Calculated properties

r²SCAN+rVV10 gives Ge0.49Sb0.18Se0.33 glass (remark: a learned potential made the glass) a density of 5.142 g/cc, a Young's modulus of elasticity of 38.602 GPa, an average atomic coordination of 3.240, an average bond length of 2.557 Å and an energy of formation ΔEf of -0.010 eV/atom.
r²SCAN predicts that ScPd2Al2 (C2/m) has a single-crystal elastic constant C11 of 196 GPa, a single-crystal elastic constant C12 of 78.1 GPa, a single-crystal elastic constant C13 of 80.9 GPa, a single-crystal elastic constant C22 of 226 GPa, a single-crystal elastic constant C23 of 59.5 GPa and a single-crystal elastic constant C33 of 211 GPa.
PBEsol+D3 gives C3H5AuFN (P21/m) a harmonic mean of the directional hole effective masses of 2.190 m₀.
r²SCAN predicts that NbMnIr2 (P4/mmm, tetragonal) (remark: metallic, and in good metals electrons carry most of the heat) has a bulk modulus divided by modulus of rigidity of 2.12, a longitudinal speed of sound of 4.96 km/s, a transverse sound velocity of 2.67 km/s, an average speed of sound of 2.98 km/s, a Debye temperature θD of 361 K and a κph,min of 0.95 W m⁻¹ K⁻¹.